Computed values

Q: What does r2SCAN+rVV10 give for BaSc2Se4 (Pnma)?
A: The hull distance is 0.0 meV atom⁻¹, the crystal binding energy relative to isolated atoms is 5.21 eV atom⁻¹ and the mass per unit volume is 5.03 g/cc.

Task: estimate the r2SCAN+U result for LiBa4Pu3O12 (C2/m).
Answer: hull distance 0.0 meV atom⁻¹ and mass per unit volume 7.59 g/cc

Q: What does r2SCAN+rVV10 give for YbIn2Se4 (Cccm)?
A: The hull distance is 40 meV atom⁻¹, the crystal binding energy relative to isolated atoms is 3.72 eV atom⁻¹, the mass per unit volume is 6.38 g/cc and the heat of formation with spin-orbit effects included is -1.088 eV atom⁻¹.

Q: What does r2SCAN+rVV10 give for BiICl2 (C2/m)?
A: The hull distance is 24 meV atom⁻¹, the crystal binding energy relative to isolated atoms is 2.62 eV atom⁻¹, the mass per unit volume is 4.79 g/cc and the heat of formation with spin-orbit effects included is -0.871 eV atom⁻¹.

Task: estimate the r2SCAN+rVV10 result for Rb3CeEr2S6 (C2/m) (remark: 4f levels left out).
Answer: hull distance 7 meV atom⁻¹, mass per unit volume 4.66 g/cc and M_tot (excl. Er 4f) 0.00 μB per formula unit

Q: What does r2SCAN+U give for Sr3Cu2O4F2 (I4/mmm)?
A: The hull distance is 30 meV atom⁻¹ and the mass per unit volume is 5.37 g/cc.

Task: estimate the r2SCAN+rVV10 result for CsCdCmTe3 (Cmcm).
Answer: hull distance 0.0 meV atom⁻¹, crystal binding energy relative to isolated atoms 3.55 eV atom⁻¹, mass per unit volume 6.43 g/cc, M_tot 0.00 μB per formula unit and heat of formation with spin-orbit effects included -1.238 eV atom⁻¹

Q: What does r2SCAN+U give for InVF6 (R-3)?
A: The hull distance is 1 meV atom⁻¹ and the mass per unit volume is 4.28 g/cc.